| Crystal | Theory | Remark | Result |
|---|---|---|---|
| hexagonal MoTe2(0001) covered by CaFe2O4-type SrY2O4(100) | r2SCAN+rVV10 with HSE06 band edges | - | valence-band edge of SrY2O4 above that of MoTe2 -0.464 eV; conduction-band edge of SrY2O4 above that of MoTe2 3.63 eV |
| monoclinic Sr2B2O5(001) covered by chalcopyrite MgGeP2(110) | r2SCAN+rVV10 with HSE06 band edges | - | valence-band edge of MgGeP2 above that of Sr2B2O5 3.57 eV; conduction-band edge of MgGeP2 above that of Sr2B2O5 -0.51 eV |
| tetragonal AgInSe2(110) covered by cubic CdSe(110) | r2SCAN+rVV10 with dielectric-dependent hybrid r2SCAN band edges | not checked against measurements | valence-band edge of CdSe above that of AgInSe2 -0.46 eV; conduction-band edge of CdSe above that of AgInSe2 0.25 eV |
| Fm-3m MgO(100) on F-43m CdTe(110), fit 2 | r2SCAN+rVV10 with HSE06 band edges | - | valence-band edge of MgO above that of CdTe -1.13 eV; conduction-band edge of MgO above that of CdTe 4.28 eV |
| R-3m BaGeF6(01-12) on Pna21 BeSiN2(010), fit 2 | r2SCAN+rVV10 with HSE06 band edges | - | valence-band edge of BaGeF6 above that of BeSiN2 -4.33 eV; conduction-band edge of BaGeF6 above that of BeSiN2 -2.28 eV |
| cubic Ge(111) covered by rhombohedral MgAl2Se4(0001) | r2SCAN+rVV10 with HSE06 band edges | - | valence-band edge of MgAl2Se4 above that of Ge -0.925 eV; conduction-band edge of MgAl2Se4 above that of Ge 0.363 eV |
| orthorhombic SrN6(011) covered by cubic SrCl2(110) | r2SCAN+rVV10 with HSE06 band edges | - | valence-band edge of SrCl2 above that of SrN6 -0.94 eV; conduction-band edge of SrCl2 above that of SrN6 0.79 eV |
| tetragonal CuGaS2(103) covered by tetragonal CuBSe2(103) | HSE06 hybrid DFT | not checked against measurements | valence-band edge of CuBSe2 above that of CuGaS2 0.51 eV; conduction-band edge of CuBSe2 above that of CuGaS2 0.66 eV |
| tetragonal MgSiAs2(100) covered by chalcopyrite MgGeAs2(100), lattice match 3 | HSE06 hybrid DFT | not checked against measurements | valence-band edge of MgGeAs2 above that of MgSiAs2 0.20 eV; conduction-band edge of MgGeAs2 above that of MgSiAs2 -0.03 eV |
| orthorhombic SiSe2(010) covered by cubic CaSe(100) | r2SCAN+rVV10 with HSE06 band edges | - | valence-band edge of CaSe above that of SiSe2 1.50 eV; conduction-band edge of CaSe above that of SiSe2 1.69 eV |
| rhombohedral ZrCl2(0001) covered by rhombohedral RbErO2(0001) | r2SCAN+rVV10 with HSE06 band edges | 4f levels left out | valence-band edge of RbErO2 above that of ZrCl2 0.29 eV; conduction-band edge of RbErO2 above that of ZrCl2 4.01 eV |
| monoclinic Ga2O3(100) covered by orthorhombic BaSiO3(001) | r2SCAN+rVV10 with HSE06 band edges | - | valence-band edge of BaSiO3 above that of Ga2O3 -0.19 eV; conduction-band edge of BaSiO3 above that of Ga2O3 2.11 eV |
| rhombohedral Al2O3(0001) covered by trigonal PtS2(0001) | r2SCAN+rVV10 with HSE06 band edges | - | valence-band edge of PtS2 above that of Al2O3 1.26 eV; conduction-band edge of PtS2 above that of Al2O3 -5.74 eV |
| tetragonal HgCdTe2(001) [zincblende (100)] covered by chalcopyrite ZnSnSb2(100) | r2SCAN+rVV10 with HSE06 band edges | not checked against measurements | valence-band edge of ZnSnSb2 above that of HgCdTe2 0.57 eV; conduction-band edge of ZnSnSb2 above that of HgCdTe2 0.50 eV |
| thortveitite-type In2Si2O7(010) covered by rhombohedral Bi2Se3(0001) | r2SCAN+rVV10 with HSE06 band edges | - | valence-band edge of Bi2Se3 above that of In2Si2O7 1.15 eV; conduction-band edge of Bi2Se3 above that of In2Si2O7 -3.41 eV |
| Ruddlesden-Popper Ca3Ti2O7(100) covered by cubic MgS(100) | r2SCAN+rVV10 with HSE06 band edges | - | valence-band edge of MgS above that of Ca3Ti2O7 1.90 eV; conduction-band edge of MgS above that of Ca3Ti2O7 1.70 eV |
| trigonal Si3N4(10-10) covered by tetragonal BaTiO3(110) | r2SCAN+rVV10 with HSE06 band edges | - | valence-band edge of BaTiO3 above that of Si3N4 -1.79 eV; conduction-band edge of BaTiO3 above that of Si3N4 -4.65 eV |
| chalcopyrite MgGeP2(001) covered by orthorhombic PdSe2(001) | r2SCAN+rVV10 with HSE06 band edges | - | valence-band edge of PdSe2 above that of MgGeP2 0.823 eV |
| orthorhombic MgTi2O5(110) covered by aragonite-type LaBO3(101) | r2SCAN+rVV10 with HSE06 band edges | - | valence-band edge of LaBO3 above that of MgTi2O5 0.683 eV; conduction-band edge of LaBO3 above that of MgTi2O5 2.97 eV |
| TiO2(101) [P4_2/mnm] covered by rosiaite-type PbSb2O6(11-20) | r2SCAN+rVV10 with HSE06 band edges | - | valence-band edge of PbSb2O6 above that of TiO2 -0.154 eV; conduction-band edge of PbSb2O6 above that of TiO2 -0.314 eV |
| loellingite FeAs2(010) covered by orthorhombic MgTe2O5(110) | r2SCAN+rVV10 with HSE06 band edges | - | valence-band edge of MgTe2O5 above that of FeAs2 -0.43 eV; conduction-band edge of MgTe2O5 above that of FeAs2 1.51 eV |
| InSe(0001) [P6_3/mmc] covered by trigonal TiS2(0001) | r2SCAN+rVV10 with HSE06 band edges | - | valence-band edge of TiS2 above that of InSe -0.311 eV; conduction-band edge of TiS2 above that of InSe -0.818 eV |
| trigonal SiO2(01-11) covered by cubic CsPbF3(110) | r2SCAN+rVV10 with HSE06 band edges | - | valence-band edge of CsPbF3 above that of SiO2 3.50 eV; conduction-band edge of CsPbF3 above that of SiO2 -1.61 eV |
| F-43m GaAs(110) on Fdd2 Au2O3(110) | r2SCAN+rVV10 with HSE06 band edges | - | valence-band edge of GaAs above that of Au2O3 1.14 eV; conduction-band edge of GaAs above that of Au2O3 -0.0569 eV |